Task: estimate the r2SCAN+U result for columbite-type nickel(II) metavanadate (Pbcn).
Answer: vibrational free energy (50 K) 76 meV/atom, vibrational free energy (100 K) 75 meV/atom, vibrational free energy (200 K) 69 meV/atom, vibrational free energy (298 K) 56 meV/atom, vibrational free energy (600 K) -17 meV/atom and vibrational free energy (1000 K) -168 meV/atom